At the r2SCAN meta-GGA level, a-ZrO2 with a Ta3Sc overlayer (remark: a learned potential made the glass; this method failed a lab check: effective work function on HfO₂) shows a metal gate effective work function of 3.74 eV.
According to PET-OMat-S (machine-learned potential), ZrTe [P-6m2] (+0.8% biaxial strain in the (10-10) plane) has a lowest zone-center optical phonon frequency (negative if imaginary) of 199.6 cm⁻¹.
At the r2SCAN+rVV10 level, rhombohedral Sb4Te3 [R-3m] (at 300 K) (remark: metallic, and in good metals electrons carry most of the heat; the lattice part leaves out scattering by electrons, so may be too high) shows an a-axis lattice thermal conductivity of 2.1 W/m-K, a lattice thermal conductivity along the b axis of 2.1 W/m-K and a phonon thermal conductivity parallel to c of 0.61 W/m-K.
According to r2SCAN meta-GGA, ReSnTeS2Se [Cm] (remark: doubtful: it includes the strain energy of another functional's geometry) has a formation energy of -0.30 eV atom⁻¹.
According to r2SCAN+U, a (100)-oriented surface of orthorhombic LuVO3 [Pnma] (top layer 2 O, then Lu, from the bulk band edges) has a surface ionisation energy of 4.21 eV.
According to r2SCAN with HSE06 band edges, Sb on Ge's site in Al2Ge2O7 [C2/c] has a (1+/0) donor level above the valence band of 3.68 eV, a (1+/0) donor level below the conduction band of 1.94 eV, a (0/1-) acceptor level above the valence band of 3.72 eV and a (0/1-) acceptor level below the conduction band of 1.90 eV.
According to r2SCAN+rVV10, orthorhombic Al2Se2S [Imm2] (at 600 K) has an a-axis κ_ph within one 100 nm crystallite of 6.3 W/m-K, a lattice contribution to the thermal conductivity along b within one grain of size 100 nm of 3.2 W/m-K and an intragrain lattice thermal conductivity along c for a grain size of 100 nm of 2.8 W/m-K.
At the r2SCAN meta-GGA level, tetragonal WNiRhPt [I-4m2] shows a DOS(E_F) of 0.55 per eV per atom.
At the DFT (PBEsol) level, tetragonal MnFe2Rh [I4/mmm] (remark: doubtful: the run may have ended in a false, metastable or unconverged electronic or spin state) shows a unit-cell parameter a of 3.539 Å, a unit-cell parameter c of 6.994 Å, a mass density of 10.22 g/cm³ and an average nearest-neighbor distance of 2.488 Å.
According to r2SCAN+rVV10, Ag2SbS3 [Imm2] has an elastic tensor component C11 of 144 GPa, an elastic tensor component C12 of 50.1 GPa, an elastic tensor component C13 of 60.5 GPa, an elastic tensor component C22 of 65.9 GPa, an elastic tensor component C23 of 30.3 GPa and an elastic tensor component C33 of 29.1 GPa.
According to r2SCAN+rVV10, 1L-PdSe2 in contact with Cu(111) (remark: the sheet didn't stay whole) has an unrelaxed separation energy per unit area of 1.892 J m-2, an interlayer distance of 2.111 Å, a WF of the contact of 4.949 eV and a vacuum level change (sheet-covered minus bare surface) of 0.076 eV.
According to r2SCAN meta-GGA, Mg3CdO4 [Pmmm] (at 300 K) has a median phonon mean free path for heat conduction of 24 nm, a median speed of heat-carrying phonons of 4.0 km/s and a median lifetime of the phonons responsible for heat conduction of 6.2 ps.
According to r2SCAN meta-GGA, tetragonal Ti2Ge [P4/nmm] has a free-carrier plasma frequency of 2.44 eV, an RMS Fermi velocity of 2.37 ×10⁵ m/s, a ρ_0 × λ of 21.6 ×10⁻¹⁶ Ω m², a plasma frequency along the direction where it is lowest of 2.06 eV, a largest principal plasma frequency of 2.61 eV and a best-axis ρλ of 19.5 ×10⁻¹⁶ Ω m².
According to r2SCAN+rVV10, orthorhombic Ba2ScAs2 [Ibam] has a bulk modulus K of 42 GPa.
At the r2SCAN meta-GGA level, SrO2 [I4/mmm] shows a principal component of the electric field gradient at the strontium site of 0.23 ×10²¹ V/m², a (V_xx − V_yy)/V_zz at the Sr site of 0.00, an abs(C_Q) for Sr of 1.69 MHz, a frequency of the uppermost Sr NQR line of 0.281 MHz, a principal component of the electric field gradient at the oxygen site of 30.0 ×10²¹ V/m² and a (V_xx − V_yy)/V_zz at the O site of 0.00.
According to HSE06 hybrid DFT, Mg4ZnO5 [Cmcm] has a calculated minimum direct energy gap of 5.61 eV, a mass density of 4.30 g/cm³ and a decomposition energy ΔE_d (compound minus competing phases) of 24 meV per atom.